Ba2Sr3LaCa6 (I4mm) | PBEsol | conventional cell volume (Z = 2) 1087 Å³
ordered Sr0.5Ba0.5 (Pm-3m) | PBEsol | conventional cell volume 110.3 Å³ | number of atoms in the cell 2 | volume per atom 55.16 Å³
CaLaIr4Si4 (P4/mmm) | r2SCAN | conventional cell volume (10 atoms) 171.7 Å³ | volume per atom 17.17 Å³
O2-LiCoO2 (P6_3mc) | MACE-MPA-0 (machine-learned potential) | conventional cell volume 68.38 Å³ | number of atoms in the cell 8
TaHf5CN5 (P3m1) | PET-OMAD-S (machine-learned potential) | conventional cell volume 136.3 Å³ | number of formula units Z 1
NiAuIn4 (P4/mmm) | r2SCAN | conventional cell volume 129.3 Å³ | number of formula units Z 1
2H-MoTe2 (P63/mmc) | optB86b-vdW | conventional cell volume 152.0 Å³ | number of formula units Z 2 | volume per atom 25.33 Å³
pyrite-type CuSe2 | MACE-MPA-0 (machine-learned potential) | conventional cell volume (12 atoms) 236.1 Å³ | volume per atom 19.67 Å³
LiGdAuAl (F-43m) | r2SCAN | conventional cell volume 302.4 Å³ | number of atoms in the cell 16
PbGe2Te4 (R-3m) | rev-vdW-DF2 | conventional cell volume (hexagonal axes, 21 atoms) 615.7 Å³ | volume per atom 29.32 Å³
TaCoRh2 (P4/mmm) | r2SCAN | conventional cell volume (Z = 1) 54.56 Å³
Nb8Ir (I4/mmm) | PBEsol | conventional cell volume 306.7 Å³ | number of atoms in the cell 18 | volume per atom 17.04 Å³